Calculated properties

cubic BAs (space group No. 216)
functional: r²SCAN
cell volume V: 109.4 Å³
number of atoms in the cell: 8

SbPbS2 (space group No. 194)
functional: PET-OMAD-S (machine-learned potential)
unit cell volume: 209.7 Å³
number of atoms in the cell: 8
volume per atom: 26.21 Å³

Li4FeIr2O8 (space group No. 139)
functional: r²SCAN
cell volume V (Z = 2): 273.3 Å³

Ti2Ni2Zn3 (space group No. 166)
functional: r²SCAN
volume of the unit cell (hexagonal axes): 289.0 Å³
number of atoms in the cell: 21

Ba3O2(O2) (space group No. 186)
functional: r²SCAN
unit cell volume (Z = 2): 329.6 Å³

InGaAl6As6BiSb (space group No. 8)
functional: PET-MAD-S 1.6 (machine-learned potential)
volume of the unit cell: 814.2 Å³
number of formula units Z: 2

YScGe2 (space group No. 38)
functional: PBEsol
unit-cell volume (8 atoms): 163.1 Å³

B5N2SbPAs (space group No. 8)
functional: r²SCAN
unit-cell volume (Z = 2): 212.3 Å³
volume per atom: 10.61 Å³

Ag2PdAuBr6 (space group No. 1)
functional: r2SCAN+rVV10
volume of the unit cell (10 atoms): 267.5 Å³
volume per atom: 26.75 Å³

InScO2 (space group R-3m)
functional: r2SCAN-L
unit cell volume (hexagonal axes, Z = 3): 184.8 Å³

In3AlSb2As2 (space group No. 156)
functional: HSE06
unit-cell volume: 241.3 Å³
number of formula units Z: 1

GaPNSb (space group No. 156)
functional: PBEsol
unit cell volume (4 atoms): 69.08 Å³
volume per atom: 17.27 Å³

BaCaZr2O6 (space group No. 123)
functional: LDA
volume of the conventional unit cell: 138.6 Å³
number of formula units Z: 1

Sc5Bi4Se (space group No. 71)
functional: r²SCAN
unit cell volume (20 atoms): 517.1 Å³

Mg3PdGa3Sn2 (space group P-62m)
functional: PET-MAD-S 1.6 (machine-learned potential)
cell volume (9 atoms): 182.0 Å³

Ge2Sb2Se5 (space group No. 8)
functional: PBEsol
unit cell volume: 451.2 Å³
number of formula units Z: 2
volume per atom: 25.06 Å³